Calculated properties

- Al2Te5 [C2/m], at 300 K: r²SCAN+rVV10 frequency ω at which the normalized cumulative κ$_L$ reaches 50% 38 cm-1, frequency ω at which the normalized cumulative κ$_L$ reaches 90% 105 cm-1
- FeCoS$_2$ [#39], at 300 K: r²SCAN+rVV10 frequency ω at which the normalized cumulative κ$_L$ reaches 50% 53 cm-1, frequency ω at which the normalized cumulative κ$_L$ reaches 90% 112 cm-1
- Al$_5$O$_9$B [#36], at 600 K: r2SCAN meta-GGA frequency ω at which the normalized cumulative κ$_L$ reaches 50% 90 cm-1, frequency ω at which the normalized cumulative κ$_L$ reaches 90% 367 cm-1
- MnZnCa$_3$O$_6$ [#167], at 300 K: r²SCAN+U frequency ω at which the normalized cumulative κ$_L$ reaches 50% 74 cm-1, frequency ω at which the normalized cumulative κ$_L$ reaches 90% 285 cm-1